r2SCAN with HSE06 band edges predicts that a WB/Si(110) Schottky contact (remark: this method failed its lab check) has an electron barrier of 0.46 eV and a hole barrier of 0.66 eV.
DFT-r2SCAN gives Al2AuBa (space group No. 160) a mean Bader basin volume (Ba) of 31.5 Å³, a mean Bader basin volume (Au) of 38.9 Å³ and a mean Bader basin volume (Al) of 18.1 Å³.
r2SCAN+rVV10 with HSE06 band edges predicts that SiH on SnSe2 (remark: unreliable, as it has next to no gap; this method failed a lab check: barrier for holes) has a hole barrier from the lower sheet into the upper of -0.887 eV.
r2SCAN+rVV10 shifted to the HSE06 gap predicts that C16H12BrNO5S (space group No. 2) has an onset of direct absorption at 1 per μm of 3.51 eV, a theoretical onset above band gap of 0.01 eV, an onset of direct absorption at 10 per μm of 3.60 eV, a direct absorption at 589 nm of 0.00 per μm and an efficiency of an ideal solar cell 0.5 μm thick by direct absorption of 1.2 %.
DFT-r2SCAN gives Ag2CaGe2 (space group No. 129) a width of hyperbolic range of 0.00 eV and a mean interband ε2 from 800 to 2500 nm of 37.
DFT-PBEsol gives Pt2SeO (space group No. 123) a density of states within about 0.2 eV of the Fermi level of 0.607 states/eV per atom, a mean Fermi velocity of 7.276 10⁵ m/s, an elastic constant C11 of 205.2 GPa, an elastic constant C12 of 204.3 GPa, an elastic constant C13 of 100.4 GPa and an elastic constant C33 of 366.8 GPa.
r2SCAN+rVV10 gives Fr5HF4 (space group No. 87) a mean Bader basin volume (Fr) of 40.3 Å³, a mean Bader basin volume (H) of 16.7 Å³ and a mean Bader basin volume (F) of 17.7 Å³.
DFT-r2SCAN predicts that fluorite-type RaF2 (T = 300 K) has a lattice thermal conductivity of 8.6 W/(m K), an isotopically pure lattice thermal conductivity of 8.6 W/(m K), a lattice thermal conductivity in 100 nm grains of 4.9 W/(m K), a lattice thermal diffusivity of 4.8 mm²/s, an isochoric heat capacity of 1.79 MJ/(m³ K) and a heat capacity weighted anharmonic linewidth percent of frequency of 2.4.
DFT-PBEsol gives Cu4Zr3SiGe (space group No. 174) a formation energy of -0.56 eV per atom.
BEEF-vdW predicts that the Ti2CAs (11-20) surface (space group No. 166) (9.5 Å thick film) has a work function of 4.45 eV.
r2SCAN+rVV10 gives the HfO2(010) (Pbca)/cubic SrTe(100) interface a work of separation of 0.89 J/m², a shortest distance across of 2.38 Å and an interface dipole of 1.14 eV.
DFT-r2SCAN predicts that Sc6CN2 (space group No. 12) has a states at the Fermi level per eV per atom of its element (Sc 3d) of 0.74, a states at the Fermi level per eV per atom of its element (C 2p) of 0.044 and a states at the Fermi level per eV per atom of its element (N 2p) of 0.026.